DFT results

| crystal | symmetry | case | functional | work function φ [eV] |
|---|---|---|---|---|
| NiPt3Si4 (nickel platinum silicide) | No. 11 | (100) slab, a half layer of Si termination above 2 Si | r²SCAN | 5.02 |
| Nb4SnC2P | No. 187 | (11-20) slab, 8.1 Å slab | mBEEF | 4.06 |
| MnAg3 | Cmmm | (021) surface | r²SCAN | 4.01 |
| LaPaC2 (lanthanum protactinium carbide) | No. 166 | (10-14) slab | r²SCAN | 2.66 |